monoclinic silver rhodanide by r2SCAN -> hole effective mass along [010] 0.88 m_0, hole band mass in a direction inclined at 36° to [001] 1.4 m_0, hole effective mass at 36° from the normal to the bc plane 3.6 m_0
(NH$_4$)$_2$C$_4$O$_4$ (diammonium squarate) (C2/m, #12) by r2SCAN+rVV10 -> a-axis hole mass m$_h$,a 4.2 m_0, hole effective mass along [010] 29 m_0, hole effective mass perpendicular to the ab plane 47 m_0
C$_{14}$H$_{12}$O$_2$S$_2$ (P$\bar{1}$, #2) by r2SCAN+rVV10 -> hole effective mass m$_h$* at 5° from [010] 3.9 m_0, hole effective mass at 5° from the normal to the bc plane 18 m_0
GeHTe (P$\bar{1}$, #2) by r2SCAN+rVV10 -> m$_h$* (3° from a) 0.13 m_0, hole effective mass m$_h$* at 3° from [010] 0.64 m_0, m$_h$* (2° from c*) 21 m_0
KPuGeO5 (C2/c) by r2SCAN -> hole band mass in a direction inclined at 3° to [001] 1.8 m_0, hole effective mass at 3° from the normal to the bc plane 5.9 m_0, hole effective mass along [010] 16 m_0
TlFrS (Pnma, #62) by r2SCAN+rVV10 -> effective hole mass along the crystallographic c axis 1.9 m_0, hole effective mass along [010] 3.2 m_0, a-axis hole mass m$_h$,a 5.4 m_0
AcSbF$_8$ (P2$_1$/m, #11) by r2SCAN -> hole effective mass along [010] 12 m_0
Cu$_5$LaBa$_2$S$_6$ (C2/m, #12) by r2SCAN -> hole effective mass along [010] 0.62 m_0, m$_h$* (19° from c*) 2.6 m_0, m$_h$* (19° from a) 4.7 m_0
Li3MnTeO6 (C2) by r2SCAN+U -> a-axis hole mass m$_h$,a 4.5 m_0
SnNi$_2$BiO$_6$ (R3, #146) by r2SCAN+U -> m$_h$* (ab plane) 7.6 m_0
SbF$_5$ (antimony(V) fluoride) (I4/m, #87) by r2SCAN+rVV10 -> m$_h$* (ab plane) 15 m_0, effective hole mass along the crystallographic c axis 20 m_0
TiTlK$_2$Br$_6$ (P$\bar{1}$, #2) by r2SCAN+U+rVV10 -> m$_h$* at 4° from [10$\bar{1}$] 3.2 m_0, m$_h$* at 17° from [011] 5.7 m_0, m$_h$* at 14° from [1$\bar{1}$1] 14 m_0
CH$_3$EuO$_7$S (P4$_1$, #76) by r2SCAN+rVV10 -> m$_h$* (ab plane) 42 m_0, effective hole mass along the crystallographic c axis 24 m_0
Ca$_3$UO$_6$ (tricalcium uranate) (R$\bar{3}$, #148) by r2SCAN -> m$_h$* (ab plane) 4.0 m_0, effective hole mass along the crystallographic c axis 6.8 m_0
NaK$_3$P$_2$O$_6$F$_2$ (P$\bar{3}$m1, #164) by r2SCAN -> m$_h$* (ab plane) 2.0 m_0
Ruddlesden–Popper Ta$_2$SrK$_2$O$_7$ by r2SCAN -> m$_h$* (ab plane) 2.7 m_0, effective hole mass along the crystallographic c axis 34 m_0
ScAgTe$_2$ (P$\bar{4}$m2, #115) by r2SCAN+rVV10 -> m$_h$* (ab plane) 0.99 m_0, effective hole mass along the crystallographic c axis 1.4 m_0
K5TcO4F2 (Amm2) by r2SCAN -> hole effective mass along [010] 17 m_0, a-axis hole mass m$_h$,a 30 m_0, effective hole mass along the crystallographic c axis 39 m_0
TiZnCsCl$_6$ (C2, #5) by r2SCAN+U+rVV10 -> hole effective mass along [010] 41 m_0
ZnSr$_2$SbAs (Cmc2$_1$, #36) by r2SCAN+rVV10 -> a-axis hole mass m$_h$,a 0.11 m_0, hole effective mass along [010] 0.57 m_0, effective hole mass along the crystallographic c axis 0.64 m_0
PdSO$_3$ (palladium(II) sulfite) (P2$_1$/m, #11) by r2SCAN+rVV10 -> m$_h$* at 16° from [10$\bar{1}$] 2.7 m_0, hole effective mass along [010] 3.7 m_0, hole effective mass at 20° from the normal to the bc plane 4.8 m_0
BaSnO$_3$ (barium tin oxide) (R$\bar{3}$m, #166) by r2SCAN -> m$_h$* (ab plane) 1.8 m_0, effective hole mass along the crystallographic c axis 5.7 m_0
KMnO2 (P2_1/m, no. 11) by r2SCAN+U -> hole effective mass along [010] 8.2 m_0
Y2CoGeO6 (P21/c) by r2SCAN+U -> hole effective mass along [010] 3.2 m_0, m$_h$* (5° from c*) 3.2 m_0, m$_h$* (5° from a) 4.8 m_0